Simulation summary

| Crystal | Space group | Functional | Remark | ΔE relative to Pnma [meV atom⁻¹] |
|---|---|---|---|---|
| PdGe | P63/mmc | AM05 | doubtful: it includes the strain energy of another functional's geometry | 121.6 |